DFT results

According to DFT-r2SCAN, Ga₂GeO₅ (#63) has a slope of E_g versus pressure of 52.5 meV/GPa, a theoretical hydrostatic deformation potential of the gap (dE_g/dlnV) of -10.9 eV, a theoretical direct band gap deformation potential ∂E_g,dir/∂ln V of -11.5 eV and a bulk modulus B of 208 GPa.

At the DFT-r2SCAN level, Ag₂Cr₂SbS₆ (#12) shows a slope of E_g versus pressure of -17.8 meV/GPa, a theoretical hydrostatic deformation potential of the gap (dE_g/dlnV) of 0.90 eV, a theoretical direct band gap deformation potential ∂E_g,dir/∂ln V of -0.17 eV, a volume scaling exponent of the magnetic moment of 0.56 and a bulk modulus B of 50.4 GPa.

At the DFT-r2SCAN level, SrAg2GeSe2S2 (C2) shows a slope of E_g versus pressure of -32.9 meV/GPa, a theoretical hydrostatic deformation potential of the gap (dE_g/dlnV) of 1.33 eV, a theoretical direct band gap deformation potential ∂E_g,dir/∂ln V of 2.12 eV and a bulk modulus B of 40.5 GPa.

According to DFT-r2SCAN, NaLa₂RuO₆ (#14) has a slope of E_g versus pressure of -11.3 meV/GPa, a theoretical hydrostatic deformation potential of the gap (dE_g/dlnV) of 1.30 eV, a volume scaling exponent of the magnetic moment of 0.10 and a bulk modulus B of 115 GPa.